## Ca3NbO5 (P21)
r2SCAN results
formation energy: -3.1 eV per atom

## Ca₂GdO₃ (P3̄m1)
SCAN+rVV10 results
remark: not the ground state; doubtful: it includes the strain energy of another functional's geometry
formation energy: -3.2 eV per atom

## RbYF4 (Cmcm)
r2SCAN results
formation energy: -3.9 eV per atom

## Ta2RuB2 (P4/mbm)
r2SCAN results
formation energy: -0.7 eV per atom

## hafnium pyrovanadate (P2₁)
r2SCAN results
formation energy: -2.9 eV per atom

## TiIrCu (Cmcm)
BEEF-vdW results
formation energy: -0.5 eV per atom

## Li₂PbMnI₆ (R3)
r2SCAN+U+rVV10 results
formation energy: -1.0 eV per atom

## InRhPuO₆ (P3̄1c)
r2SCAN+U results
formation energy: -1.9 eV per atom

## post-aragonite calcium carbonate
r2SCAN results
formation energy: -2.3 eV per atom
lab value: CaCO3 (calcite, R-3c): formation enthalpy -1206.9 kJ/mol, or -2.5018 eV/atom (298 K)

## Ba₄CoS₅ (P2₁/m)
HSE06 results
formation energy: -2.0 eV per atom

## anatase titanium dioxide (I4₁/amd)
HSE06 results
formation energy: -3.2 eV per atom
lab value: formation enthalpy -941.4 kJ/mol (anatase, 298 K)

## Ag3CoF6 (Immm)
r2SCAN+U results
formation energy: -1.5 eV per atom

## La₈PdAs₃Te₄ (R3̄m)
r2SCAN+rVV10 results
formation energy: -1.7 eV per atom

## SrNiZn (P6̄m2)
r2SCAN results
formation energy: -0.1 eV per atom

## La₂Mg₄RuPt (Amm2)
r2SCAN results
formation energy: -0.5 eV per atom

## Co5Ga (C2/m)
r2SCAN results
formation energy: 0.0 eV per atom

## Cu₃NiO₅ (P1̄)
r2SCAN+U results
formation energy: -0.8 eV per atom

## hexagonal cadmium sulphide
BEEF-vdW, with its ensemble's spread results
formation energy: -0.7 eV per atom
lab value: formation enthalpy -144 kJ/mol (298 K)

## RaHg2P2 (P-3m1)
r2SCAN results
formation energy: -0.4 eV per atom

## Hf₂NiCu₃In₂ (P3m1)
r2SCAN results
formation energy: -0.3 eV per atom

## Hg₃ZnS₃Te (Pm)
HSE06 results
formation energy: -0.4 eV per atom

## La3Cu3Bi2Sb2 (I213)
r2SCAN results
formation energy: -0.9 eV per atom

## V5Mo3 (P4/mmm)
MACE-MPA-0 (machine-learned potential) results
formation energy: -0.1 eV per atom

## Sc2NbZn (P4/mmm)
PBEsol results
formation energy: -0.1 eV per atom